Simulation summary

Formula  Symmetry  Case  Method  Remark  Result  expt.
amorphous Co55Fe24B21  -  -  DFT (r2SCAN)  a learned potential made the glass  vibrational entropy at 300 K 2.97 k_B per atom; zero-point energy 49.7 meV/atom  -
RuOI2  Immm  -  r2SCAN+rVV10  -  energy above hull 52 meV/atom; cohesive energy 3.60 eV/atom; states at Fermi level 0.11 per eV per atom; unenhanced Sommerfeld coefficient 1.08 mJ/(mol K²); density 6.30 g/cm³; formation energy with spin-orbit coupling -0.481 eV/atom  -
Ba3Nb2O9Pu  #164  -  DFT (r2SCAN)  -  energy above hull 17 meV/atom; cohesive energy 6.37 eV/atom; states at Fermi level 0.19 per eV per atom; unenhanced Sommerfeld coefficient 6.6 mJ/(mol K²); density 7.22 g/cm³; formation energy with spin-orbit coupling -3.185 eV/atom  -
Ag2Mg3Sc3  #47  -  DFT (r2SCAN)  -  energy above hull 30 meV/atom; cohesive energy 2.99 eV/atom; states at Fermi level 0.66 per eV per atom; unenhanced Sommerfeld coefficient 12.40 mJ/(mol K²); density 4.22 g/cm³  -
CoCuS2Y4  #38  -  PBEsol+DMFT  -  electronic heat capacity coefficient γ 13.904 mJ/(mol K²)  -
L12 Pd3Sn  Pm-3m  element: Pd  r2SCAN, harmonic, at constant volume  -  harmonic heat capacity at 298 K by r2SCAN 96.4 J/(mol K)  -
CaNi2Fe(PO4)3  Imma  -  r2SCAN+U  -  isochoric heat capacity (50 K) 36 J/(mol K); isochoric heat capacity (100 K) 122 J/(mol K); isochoric heat capacity (200 K) 243 J/(mol K); isochoric heat capacity (298 K) 315 J/(mol K); isochoric heat capacity (600 K) 414 J/(mol K); isochoric heat capacity (1000 K) 448 J/(mol K)  -
Fe5C2  C2/c  -  DFT (r2SCAN)  -  energy above hull 173 meV/atom; cohesive energy 5.33 eV/atom; states at Fermi level 0.46 per eV per atom; unenhanced Sommerfeld coefficient 7.56 mJ/(mol K²); density 7.66 g/cm³  -
B8 barium oxide (BaO)  -  -  DFT (r2SCAN)  -  lowest optical phonon at the zone centre (negative if imaginary) 79.47 cm⁻¹; thermal expansion coefficient across the c axis at 300 K 15.63 10⁻⁶/K; thermal expansion coefficient along the c axis at 300 K 13.90 10⁻⁶/K; mean Grüneisen parameter at 300 K 1.800; heat capacity at constant pressure at 300 K 47.50 J/(mol K); entropy at 298.15 K 67.60 J/(mol K)  BaO (Fm-3m): linear thermal expansion coefficient = 12.8 10⁻⁶/K, Grüneisen parameter = 1.56, heat capacity = 47.8 J/(mol K) (298 K), standard entropy = 70.4 J/(mol K) (298 K); BaO (cubic, Fm-3m): linear thermal expansion coefficient = 17.8 10⁻⁶/K
Al2IrSr  #160  -  DFT (r2SCAN)  -  energy above hull 46 meV/atom; cohesive energy 4.70 eV/atom; states at Fermi level 0.38 per eV per atom; unenhanced Sommerfeld coefficient 3.56 mJ/(mol K²); density 5.96 g/cm³; formation energy with spin-orbit coupling -0.666 eV/atom  -
RhSn2  #225  -  PBEsol+DMFT  -  electronic heat capacity coefficient γ 2.724 mJ/(mol K²)  -
Cr3NSn  #115  -  DFT (r2SCAN)  -  vibrational entropy (50 K) 12.0 J/(mol K); vibrational entropy (100 K) 43.5 J/(mol K); vibrational entropy (200 K) 100.0 J/(mol K); vibrational entropy (298 K) 141.5 J/(mol K); vibrational entropy (600 K) 222.5 J/(mol K); vibrational entropy (1000 K) 284.5 J/(mol K)  -
Ag3In5La2  #36  -  DFT (r2SCAN)  -  energy above hull 9 meV/atom; cohesive energy 3.29 eV/atom; states at Fermi level 0.41 per eV per atom; unenhanced Sommerfeld coefficient 9.6 mJ/(mol K²); density 7.99 g/cm³  -
BiSb7Te12  C2/m  -  r2SCAN+rVV10  -  vibrational entropy (50 K) 204 J/(mol K); vibrational entropy (100 K) 466 J/(mol K); vibrational entropy (200 K) 786 J/(mol K); vibrational entropy (298 K) 980 J/(mol K); vibrational entropy (600 K) 1326 J/(mol K); vibrational entropy (1000 K) 1580 J/(mol K)  -
Cu4InSn3Sr2  #115  -  DFT (r2SCAN)  -  energy above hull 28 meV/atom; cohesive energy 3.48 eV/atom; states at Fermi level 0.40 per eV per atom; unenhanced Sommerfeld coefficient 9.5 mJ/(mol K²); density 6.79 g/cm³; formation energy with spin-orbit coupling -0.350 eV/atom  -
CaCd2Cu9  #127  -  DFT (r2SCAN)  -  energy above hull 17 meV/atom; cohesive energy 3.35 eV/atom; states at Fermi level 0.37 per eV per atom; unenhanced Sommerfeld coefficient 10.3 mJ/(mol K²); density 8.02 g/cm³  -
LaNiGa  Pnma  -  DFT (r2SCAN)  -  energy above hull 41 meV/atom; cohesive energy 4.38 eV/atom; states at Fermi level 0.62 per eV per atom; unenhanced Sommerfeld coefficient 4.38 mJ/(mol K²); density 7.56 g/cm³  -
CN2Ti2V  #8  -  PBEsol+DMFT  -  electronic heat capacity coefficient γ 17.250 mJ/(mol K²)  -
GaMoNbTi  #99  -  DFT (r2SCAN)  -  energy above hull 27 meV/atom; cohesive energy 5.25 eV/atom; states at Fermi level 0.38 per eV per atom; unenhanced Sommerfeld coefficient 3.56 mJ/(mol K²); density 7.88 g/cm³  -
Ca2Cu2Mg3  #12  -  DFT (r2SCAN)  -  energy above hull 18 meV/atom; cohesive energy 2.55 eV/atom; states at Fermi level 0.44 per eV per atom; unenhanced Sommerfeld coefficient 7.28 mJ/(mol K²); density 2.92 g/cm³  -
MgOTa  #8  -  PET-MAD, harmonic, at constant volume, on a structure that the potential relaxed and DFT didn't  -  harmonic heat capacity at 298 K by a learned potential 60.9 J/(mol K)  -
CuNiPt  #129  -  DFT (r2SCAN)  -  energy above hull 44 meV/atom; cohesive energy 4.83 eV/atom; states at Fermi level 0.55 per eV per atom; unenhanced Sommerfeld coefficient 3.90 mJ/(mol K²); density 14.01 g/cm³; formation energy with spin-orbit coupling -0.084 eV/atom  -
Cl4SSm2  #15  -  DFT (r2SCAN)  -  isochoric heat capacity (50 K) 56.7 J/(mol K); isochoric heat capacity (100 K) 114.1 J/(mol K); isochoric heat capacity (200 K) 154.0 J/(mol K); isochoric heat capacity (298 K) 164.5 J/(mol K); isochoric heat capacity (600 K) 172.2 J/(mol K); isochoric heat capacity (1000 K) 173.6 J/(mol K)  -
AuPd2V  #123  -  DFT (r2SCAN)  -  energy above hull 11 meV/atom; cohesive energy 4.31 eV/atom; states at Fermi level 0.83 per eV per atom; unenhanced Sommerfeld coefficient 7.80 mJ/(mol K²); density 12.48 g/cm³; formation energy with spin-orbit coupling -0.236 eV/atom  -